PdO2 (Pnnm); r2SCAN+rVV10; volume of the conventional unit cell (6 atoms): 62.10 Å³
rhombohedral SiGe (R-3m); rev-vdW-DF2; volume of the conventional unit cell (hexagonal axes): 264.2 Å³; number of atoms in the cell: 12
antifluorite Be2C; DFT (r2SCAN); volume of the conventional unit cell (12 atoms): 80.64 Å³; volume per atom: 6.720 Å³
tetragonal Ir2EuSb2 (I4/mmm); DFT (PBEsol); volume of the conventional unit cell: 218.6 Å³; number of formula units Z: 2
cubic TaYBa2S6 (Fm-3m); r2SCAN+rVV10; volume of the conventional unit cell: 1021 Å³; number of atoms in the cell: 40
Zr2S (Pnnm); DFT (r2SCAN); volume of the conventional unit cell (36 atoms): 672.1 Å³
tetragonal Ga2Au2Y (I4/mmm); DFT (r2SCAN); volume of the conventional unit cell (10 atoms): 197.0 Å³
cubic Al5Er3O12 (Ia-3d); PBE+D3; volume of the conventional unit cell: 1715 Å³; number of formula units Z: 8; volume per atom: 10.72 Å³
orthorhombic Ni5PtFe2 (Pbam); MACE-MPA-0 (machine-learned potential); volume of the conventional unit cell (16 atoms): 189.6 Å³
Ba2Ti3VAs4O2 (Cmmm); DFT (r2SCAN); volume of the conventional unit cell: 478.1 Å³; number of atoms in the cell: 24; volume per atom: 19.92 Å³
BiBO3 (R-3c); HSE06+D3; volume of the conventional unit cell (hexagonal axes, Z = 6): 383.7 Å³
tetragonal Zn4AgHf (P4/mmm); DFT (r2SCAN); volume of the conventional unit cell (6 atoms): 94.03 Å³
orthorhombic GaZn3Ir2Fe4Ru2Ti4 (Fmm2); DFT (r2SCAN) (remark: doubtful); volume of the conventional unit cell: 873.6 Å³; number of formula units Z: 4; volume per atom: 13.65 Å³
cubic Pd6TiLi (Fm-3m); DFT (r2SCAN); volume of the conventional unit cell (32 atoms): 465.6 Å³
Cu4AgAl5 (P4/mmm); DFT (PBEsol); volume of the conventional unit cell (Z = 1): 136.7 Å³
RaIrSb (P213); DFT (PBEsol); volume of the conventional unit cell: 353.8 Å³; number of formula units Z: 4; volume per atom: 29.48 Å³
rhombohedral LiNO3 (R-3c); vdW-DF2; volume of the conventional unit cell (hexagonal axes): 304.6 Å³; number of atoms in the cell: 30
monoclinic Ag2SrSiSe2S2 (C2); DFT (r2SCAN); volume of the conventional unit cell: 377.3 Å³; number of atoms in the cell: 16; volume per atom: 23.58 Å³
CrSi (P213); MACE-MPA-0 (machine-learned potential); volume of the conventional unit cell: 100.3 Å³; number of atoms in the cell: 8
hexagonal WGe2 (P6222); DFT (PBEsol); volume of the conventional unit cell: 134.6 Å³; number of formula units Z: 3; volume per atom: 14.95 Å³
cubic IrRuTiSc (F-43m); DFT (r2SCAN); volume of the conventional unit cell: 246.9 Å³; number of formula units Z: 4
monoclinic Al3Ga2InAs6 (Cm); MACE-MPA-0+D3(BJ) (machine-learned potential); volume of the conventional unit cell (Z = 2): 567.9 Å³; volume per atom: 23.66 Å³
Al7InB2N4As6 (Pm); SevenNet-0 (machine-learned potential) (remark: doubtful: it relaxed to a cell whose proportions differ from the given one's by over 8%); volume of the conventional unit cell: 327.7 Å³; number of formula units Z: 1
Hf2Ti2CN (Pm); DFT (PBEsol); volume of the conventional unit cell: 83.96 Å³; number of atoms in the cell: 6
cubic VCsN2 (Fd-3m); r2SCAN+rVV10; volume of the conventional unit cell (32 atoms): 569.9 Å³; volume per atom: 17.81 Å³
rhombohedral AuPdRh2Mg4 (R-3m); DFT (r2SCAN); volume of the conventional unit cell (hexagonal axes, Z = 3): 369.1 Å³
cubic AlRu2Nb (Fm-3m); r2SCAN-L; volume of the conventional unit cell: 235.3 Å³; number of atoms in the cell: 16
hexagonal MgBaSiO4 (P63); DFT (r2SCAN); volume of the conventional unit cell (42 atoms): 632.1 Å³
double perovskite Ba2FeMoO6 (Fm-3m); mBEEF; volume of the conventional unit cell (40 atoms): 529.5 Å³; volume per atom: 13.24 Å³
tetragonal VNbLiF6 (P42nm); r2SCAN+U; volume of the conventional unit cell: 219.1 Å³; number of formula units Z: 2
tetragonal ZnAgCuSiTe4 (I-4); r2SCAN+D4+SOC; volume of the conventional unit cell (Z = 2): 445.7 Å³
Au2F5 (C2/c); DFT (r2SCAN); volume of the conventional unit cell (Z = 4): 439.6 Å³; volume per atom: 15.70 Å³